Computed values

Calculations on Cu1 Ga5 S8 (C2, monoclinic) with DFT-r2SCAN (remark: signs depend on the cell's orientation) yield a piezoelectric coefficient e14 of 0.03 C/m², a piezoelectric coefficient e16 of 0.06 C/m², a piezoelectric coefficient e21 of 0.10 C/m², a piezoelectric coefficient e22 of -0.03 C/m², a piezoelectric coefficient e23 of -0.11 C/m² and a piezoelectric coefficient e25 of 0.01 C/m².

With r²SCAN and HSE06, we obtain for Ag1 Ba1 F6 Pd1 (P1, triclinic) (remark: signs depend on the cell's orientation) a piezoelectric coefficient e21 of 0.06 C/m², a piezoelectric coefficient e22 of -0.09 C/m², a piezoelectric coefficient e23 of 0.16 C/m², a piezoelectric coefficient e24 of 0.14 C/m², a piezoelectric coefficient e25 of 0.01 C/m² and a piezoelectric coefficient e26 of 0.04 C/m².

With r²SCAN+rVV10 and PBEsol+U, we obtain for zinc-blende manganese(II) telluride (remark: signs depend on the cell's orientation) a piezoelectric coefficient e14 of 0.03 C/m².

With r²SCAN and HSE06, we obtain for Bi1 Gd1 O3 (Cm, monoclinic) (remark: signs depend on the cell's orientation) a piezoelectric coefficient e31 of -0.51 C/m², a piezoelectric coefficient e32 of -0.35 C/m², a piezoelectric coefficient e33 of 1.54 C/m² and a piezoelectric coefficient e35 of -0.16 C/m².

Calculations on PbZrO4 (I41md) with DFT-r2SCAN (remark: signs depend on the cell's orientation) yield a piezoelectric coefficient e15 of -0.14 C/m², a piezoelectric coefficient e31 of -0.01 C/m² and a piezoelectric coefficient e33 of -0.39 C/m².

Calculations on In1 La3 O6 (Cmc2_1, orthorhombic) with DFT-r2SCAN (remark: signs depend on the cell's orientation) yield a piezoelectric coefficient e15 of 0.29 C/m², a piezoelectric coefficient e24 of 0.37 C/m², a piezoelectric coefficient e31 of -0.07 C/m², a piezoelectric coefficient e32 of 0.08 C/m² and a piezoelectric coefficient e33 of 0.22 C/m².

Calculations on Cu1 Ge1 Ho3 S7 (P6_3, hexagonal) with DFT-r2SCAN (remark: signs depend on the cell's orientation) yield a piezoelectric coefficient e14 of -0.08 C/m², a piezoelectric coefficient e15 of -0.28 C/m², a piezoelectric coefficient e31 of -0.29 C/m² and a piezoelectric coefficient e33 of 1.69 C/m².

Calculations on Al2 S2 Te1 (I4_1md, tetragonal) with r²SCAN+rVV10 and r²SCAN (remark: signs depend on the cell's orientation) yield a piezoelectric coefficient e15 of -0.11 C/m², a piezoelectric coefficient e31 of -0.14 C/m² and a piezoelectric coefficient e33 of 0.12 C/m².